First-principles data

Crystal  Symmetry  Method  Superconducting temperature by isotropic Eliashberg theory in r2SCAN [K]
tetragonal Pd2AgGa intermetallic  P4/mmm, No. 123  isotropic Eliashberg theory in r2SCAN  0.0